Within DFT (r2SCAN), KRaGdWO6 [F-43m, cubic] is found to have a conventional cell volume (40 atoms) of 602.4 Å³. InAlN2 [R3m, rhombohedral] was studied in DFT (PBEsol), where its conventional cell volume (hexagonal axes) equals 154.6 Å³, its number of formula units Z equals 3 and its volume per atom equals 12.88 Å³. Within DFT (r2SCAN), Mn4Rh5As [P4/m, tetragonal] is found to have a conventional cell volume (10 atoms) of 140.5 Å³. Within DFT (r2SCAN), scheelite-type barium tungstate [I41/a, tetragonal] is found to have a conventional cell volume (Z = 4) of 404.6 Å³. Within DFT (PBEsol), HfSn3Se8 [P-4m2, tetragonal] is found to have a conventional cell volume (Z = 1) of 307.7 Å³. Within DFT (r2SCAN), Ho2RhIn8 [P4/mmm, tetragonal] is found to have a conventional cell volume of 254.8 Å³, a number of atoms in the cell of 11 and a volume per atom of 23.16 Å³. Within DFT (r2SCAN), Zr4ZnC2S [P-6m2] is found to have a conventional cell volume of 130.6 Å³, a number of atoms in the cell of 8 and a volume per atom of 16.33 Å³. Bi2MnIrO8 [Cmmm] was studied in r2SCAN+U, where its conventional cell volume equals 305.0 Å³ and its number of atoms in the cell equals 24. Within revPBE, BaSr2Ti3O9 [Cmmm, orthorhombic] is found to have a conventional cell volume of 381.8 Å³, a number of formula units Z of 2 and a volume per atom of 12.73 Å³. Within DFT (PBEsol), ordered CuAl0.75Ga0.25Ge [I4mm, tetragonal] is found to have a conventional cell volume (24 atoms) of 371.1 Å³. Within RPBE, wurtzite beryllium oxide is found to have a conventional cell volume of 28.72 Å³ and a number of formula units Z of 2. AlInNb2O8 [P2, monoclinic] was studied in DFT (r2SCAN), where its conventional cell volume equals 132.8 Å³ and its number of formula units Z equals 1. schafarzikite (FeSb2O4) was studied in DFT (PBE), where its conventional cell volume (Z = 4) equals 448.8 Å³. ScAlCO [R-3m, rhombohedral] was studied in r2SCAN+rVV10, where its conventional cell volume (hexagonal axes, Z = 6) equals 276.7 Å³ and its volume per atom equals 11.53 Å³. Within DFT (r2SCAN), PbCdHf2O6 [R3, rhombohedral] is found to have a conventional cell volume (hexagonal axes) of 401.1 Å³, a number of atoms in the cell of 30 and a volume per atom of 13.37 Å³. Within DFT (PBEsol), Hf3Ru2Ni [P4/mmm, tetragonal] is found to have a conventional cell volume (Z = 1) of 97.20 Å³ and a volume per atom of 16.20 Å³. Cu2AuIn2 [P3m1, trigonal] was studied in DFT (PBEsol), where its conventional cell volume (Z = 1) equals 87.49 Å³. Within SevenNet-l3i5 (machine-learned potential), rocksalt indium nitride is found to have a conventional cell volume (8 atoms) of 104.5 Å³. ordered Mg0.4Cd0.6Te0.2S0.8 [Cm, monoclinic] was studied in DFT (r2SCAN), where its conventional cell volume equals 517.6 Å³ and its number of atoms in the cell equals 20. Within DFT (PBEsol), CsBaAuHg3 [P3m1, trigonal] is found to have a conventional cell volume of 199.0 Å³ and a number of atoms in the cell of 6. GeSi2O6 [C222, orthorhombic] was studied in optB88-vdW, where its conventional cell volume (18 atoms) equals 263.9 Å³. Bi2YInO6 [Pc, monoclinic] was studied in DFT (r2SCAN), where its conventional cell volume equals 295.7 Å³ and its number of atoms in the cell equals 20. InGa2P3 [P63mc, hexagonal] was studied in DFT (PBEsol), where its conventional cell volume (Z = 2) equals 265.5 Å³. RbKMnF6 [F-43m] was studied in r2SCAN+U, where its conventional cell volume (Z = 4) equals 576.0 Å³.